According to r2SCAN, Ta6InSb (space group Pm-3) (remark: metallic, and in good metals electrons carry most of the heat) has a Pugh's ductility index (B/G) of 4.47, a longitudinal elastic wave velocity (vl) of 4.08 km s⁻¹, a speed of sound (transverse waves) of 1.69 km s⁻¹, a Debye velocity of 1.91 km s⁻¹, a θD of 215 K and a glass limit of κ_lat of 0.59 W/(m K).
According to r2SCAN, Y3NS3 (space group Pnma) has a band gap pressure coefficient of -58.1 meV/GPa, a theoretical V(dE_g/dV) of 4.20 eV, a theoretical slope of the minimum direct gap vs. ln(V/V0) of 4.20 eV and a B of 72.3 GPa.
According to r2SCAN+rVV10, CrPHS (space group R3m) has an average QTAIM charge of Cr of 1.05 e, an average QTAIM charge of P of 0.13 e, an average QTAIM charge of H of -0.48 e and an average QTAIM charge of S of -0.70 e.
At the HSE06 level, IrPS (space group P213) shows a theoretical E_gap of 2.71 eV.
At the r2SCAN with HSE06 band edges level, the H_i defect in orthorhombic RuTe2 shows a (+/−) transition level above the valence band of 0.88 eV and a (+/−) transition level below the conduction band of 0.20 eV.
According to r2SCAN+rVV10, Al2SiTe6 (space group C2/c) has a ΔEf of -0.21 eV per atom.
At the DD-RSH-CAM level, Gd2Si2O7 (space group C2/m) (+0.75% isotropic strain within the (100) plane) shows a net spin moment of 1.27 μ_B/atom.
At the r2SCAN level, Cs6OTe2 (space group Fm-3m) shows an atomic volume of 43.2 Å3/atom.
At the r2SCAN+rVV10 level, CuP4S3Br (space group Cmce) shows a magnitude of the Br quadrupole coupling constant of 138 MHz and a highest NQR transition frequency for Br of 75.8 MHz.
According to EAM (force field), L12 TiNi3 has a longitudinal sound speed in the polycrystalline material of 5.386 km s⁻¹, a polycrystalline transverse sound velocity of 2.807 km s⁻¹ and a ΘD (elastic) of 406.2 K.
According to r2SCAN + SOC, SrTe2 (space group I4/mcm) (remark: The undoped crystal's own electrons and holes change the coefficient by 10 μV/K or more up to 10¹⁸ per cm³ at 600 K and up to 10¹⁹ at 900 K, and the second set's often at heavier doping and lower temperature too. Those values, of which some even have their sign reversed, hang on the gap, and on giving electrons and holes the same relaxation time. r2SCAN usually makes a gap too narrow. HSE06 gives these bands a gap of 0.84 eV) has an intrinsic a-axis conductivity normalised by the relaxation time τ at 300 K of 0.00035 ×10¹⁸ per Ω m s, an intrinsic a-axis conductivity normalised by the relaxation time τ at 600 K of 0.12 ×10¹⁸ per Ω m s, an intrinsic a-axis conductivity normalised by the relaxation time τ at 900 K of 1.1 ×10¹⁸ per Ω m s, an intrinsic σ/τ along c at 300 K of 5.5e-05 ×10¹⁸ per Ω m s, an intrinsic σ/τ along c at 600 K of 0.018 ×10¹⁸ per Ω m s and an intrinsic σ/τ along c at 900 K of 0.15 ×10¹⁸ per Ω m s.
At the r2SCAN+rVV10 with HSE06 band edges level, a HfSiO4(110)/TeO2(101) stack shows a valence-band offset (film minus the substrate) of -1.66 eV and a conduction-band offset (film minus the substrate) of 1.50 eV.